First-principles data

* Y2PdCu (P4/mmm): r²SCAN free-carrier plasma frequency 5.50 eV, root-mean-square Fermi velocity 5.93 ×10⁵ m/s, interconnect figure of merit ρλ 10.0 ×10⁻¹⁶ Ω m², minimum plasma energy ħω_p 5.32 eV, ωp,max 5.58 eV, ρ0λ along the best axis 9.53 ×10⁻¹⁶ Ω m²
* (01-12) Rb3Mo2N5 surface (No. 167): r²SCAN γ_surf 0.66 J/m²